Simulation summary

compound & symmetry & method & remark & result \\
\hline
hexagonal FeInO$_3$ & P6$_3$/mmc, hexagonal & GGA-PBEsol & not the ground state; doubtful & unit cell volume 111.2 Å³; number of atoms in the cell 10 \\
LaNiSi & Fdd2, orthorhombic & MACE-MPA-0 (machine-learned potential) & - & unit cell volume 493.0 Å³; number of formula units Z 8 \\
Ni$_7$PdSi$_4$ & I$\bar{4}$2m, tetragonal & r²SCAN & - & unit cell volume 301.6 Å³; number of atoms in the cell 24 \\
IrCo2PtAl4 & R-3m & HISS & doubtful & unit cell volume (hexagonal axes, Z = 3) 314.7 Å³ \\